Simulation summary

HSE06, as a correction to r2SCAN predicts that the (100) surface of Al5 Ba2 Li1 Mg2 N8 (P-1) (remark: about 1.0 eV more on a face of like energy) has a surface electron affinity by HSE06 of -0.50 eV and a surface ionisation energy by HSE06 at the most stable face of 3.08 eV.